When TiIrPtNi [Pmmm, orthorhombic] is calculated with DFT (PBEsol), the unit cell volume (4 atoms) is 53.72 Å³.